Computed values

| Formula | Space group | Method | Result |
|---|---|---|---|
| Ag3Ca3AsP2 | P-6 | MACE-MPA-0+D3(BJ) (machine-learned potential) | cell volume (Z = 1) 178.3 Å³ |
| PdZr2Hf | P4/mmm | hybrid DFT (HSE06) | cell volume 82.11 Å³; number of formula units Z 1 |
| BiK3O3 | I-43m | r2SCAN+rVV10 | cell volume 1191 Å³; number of formula units Z 8 |
| Cs2SnBr6 (cesium tin(IV) bromide) | Fm-3m | DFT-PBE | cell volume (Z = 4) 1424 Å³ |
| AlGa2Y2N5 | R3m | LC-ωPBE | cell volume (hexagonal axes) 406.4 Å³; number of atoms in the cell 30 |
| Ta2Sn2C | P-3m1 | DFT (r2SCAN) | cell volume (5 atoms) 95.05 Å³; volume per atom 19.01 Å³ |
| Al2Cr3TiC2 | P3m1 | DFT-PBE | cell volume (Z = 1) 94.21 Å³; volume per atom 11.78 Å³ |
| AgPa3N4S2 | P-3m1 | hybrid DFT (HSE06) | cell volume 163.0 Å³; number of formula units Z 1 |
| ZrTaW2Si8 | C222 | DFT (r2SCAN) | cell volume (24 atoms) 348.1 Å³ |
| ReSSe | P-6m2 | PBE+D3(BJ) | cell volume 214.5 Å³; number of atoms in the cell 12 |
| Ni2PtIrW2 | P4mm | DFT (r2SCAN) | cell volume (Z = 1) 82.14 Å³; volume per atom 13.69 Å³ |
| rhombohedral TiF3 | R-3c | OFR2 | cell volume (hexagonal axes) 322.1 Å³; number of atoms in the cell 24; volume per atom 13.42 Å³ |
| NiIrHf | P21/m | DFT (r2SCAN) | cell volume 93.51 Å³; number of atoms in the cell 6 |
| α-rhodium sesquioxide | - | optB88-vdW | cell volume (hexagonal axes) 324.3 Å³; number of formula units Z 6 |
| zinc-blende ZnSe | - | AFQMC | cell volume 181.6 Å³; number of formula units Z 4 |
| GaZnRuIr | F-43m | SCAN+rVV10 | cell volume 210.9 Å³; number of formula units Z 4 |
| Ba4PuN5 | I4 | DFT (r2SCAN) | cell volume (Z = 2) 404.8 Å³ |
| TbPd3In2 | P-3m1 | DFT-PBE | cell volume (Z = 1) 115.3 Å³ |
| Ba4TeS3 | Pm-3m | DFT (r2SCAN) | cell volume (8 atoms) 289.0 Å³; volume per atom 36.12 Å³ |
| VFe4 | Fmmm | PET-OMat-S (machine-learned potential) | cell volume (Z = 4) 233.0 Å³; volume per atom 11.65 Å³ |
| Ag3Mn2 | P4/m | DFT (r2SCAN) | cell volume 167.5 Å³; number of formula units Z 2 |
| ordered In0.4Ga0.4Al0.2As | I-4m2 | DFT (r2SCAN) | cell volume 499.0 Å³; number of atoms in the cell 20; volume per atom 24.95 Å³ |
| Au6Cu5Hf | Immm | DFT (r2SCAN) | cell volume 367.9 Å³; number of formula units Z 2 |
| AlHgCdAgTe4 | I-4 | PET-MAD-S 1.6+D3(BJ) (machine-learned potential) | cell volume (16 atoms) 517.8 Å³; volume per atom 32.36 Å³ |
| Co2FeMnB2 | Fmm2 | DFT (r2SCAN) | cell volume 217.0 Å³; number of formula units Z 4 |
| Sn4CuAuPd2 | P-31m | DFT (r2SCAN) | cell volume (24 atoms) 489.3 Å³ |
| PdTiSi2 | P21/m | DFT-PBEsol | cell volume 117.4 Å³; number of formula units Z 2 |
| K2NiF4-type Ca2GeO4 | I4/mmm | DFT (LDA) | cell volume (Z = 2) 158.6 Å³; volume per atom 11.33 Å³ |
| CdGeN2 (cadmium germanium nitride) | I-42d | r2SCAN+rVV10 | cell volume 207.0 Å³; number of formula units Z 4; volume per atom 12.94 Å³ |
| Ag4O2N2S | Pna21 | r2SCANh | cell volume (36 atoms) 542.2 Å³; volume per atom 15.06 Å³ |
| ordered Na0.5Li0.5TaO3 | R3 | DFT-PBE | cell volume (hexagonal axes, 30 atoms) 350.6 Å³ |
| gittinsite (ZrCaSi2O7) | - | DFT (r2SCAN) | cell volume (Z = 2) 273.2 Å³ |